Compound	Symmetry	System	Functional	Remark	Result
CrPS4 (chromium thiophosphate)	P-1	-	r²SCAN+rVV10	-	avg. Bader charge (Cr) 1.40 e; avg. Bader charge (P) 1.66 e; avg. Bader charge (S) -0.76 e
HfNi6Si4	P-6m2	-	DFT-r2SCAN	metallic, and in good metals electrons carry most of the heat	K/G 2.46; longitudinal speed of sound 6.27 km/s; transverse sound velocity 3.22 km/s; mean sound velocity v_m 3.60 km/s; characteristic Debye temperature Θ 469 K; κ_L,min 1.4 W/(m K)
ordered LaIn0.5Ga0.5	P4/mmm	(102)-oriented surface, terminated by La2InGa over La2InGa	DFT-r2SCAN	-	surface energy γ 0.78 J m-2
Pd2CuZn3	P4/mmm	-	DFT-r2SCAN	-	bulk resistivity times mean free path along the axis where the product is largest 10.6 ×10⁻¹⁶ Ω m²
Ba2NiRuO6	P6_3/mmc	99Ru Mössbauer effect	DFT-r2SCAN	-	Ru isomer shift relative to Ru metal 0.05 mm/s; Ru Mössbauer quadrupole coupling constant e²qQ 0.04 mm/s; electric field gradient (EFG) V_zz at ruthenium nuclei 0.54 ×10²¹ V/m²; Ru quadrupolar asymmetry parameter η_Q 0.00
CaAg2CoF6	P2_1/c	-	r²SCAN+U	-	volume per atom 13.8 Å³ per atom
Sr3Al2Ge4	C2/m	electrons as charge carriers	r²SCAN + spin-orbit coupling	The undoped crystal's own electrons and holes change the coefficient by 10 μV/K or more up to 10¹⁹ per cm³ at 300 K, up to 10²⁰ at 600 K and up to 10²⁰ at 900 K, and the second set's often at heavier doping and lower temperature too. Those values, of which some even have their sign reversed, hang on the overlap, and on giving electrons and holes the same relaxation time. r2SCAN can close a real gap. HSE06 gives these bands no gap	thermoelectric power (TEP) at 900 K with doping of 1e+18 per cubic centimetre -17 μV K⁻¹; thermoelectric power (TEP) at 900 K with doping of 1e+19 per cubic centimetre -26 μV K⁻¹; thermoelectric power (TEP) at 900 K with doping of 1e+20 per cubic centimetre -94 μV K⁻¹; thermoelectric power (TEP) at 900 K with doping of 1e+21 per cubic centimetre -107 μV K⁻¹
Ru2MoSi	P4/mmm	-	DFT-r2SCAN	-	avg. Bader charge (Ru) -0.75 e; avg. Bader charge (Mo) 0.65 e; avg. Bader charge (Si) 0.85 e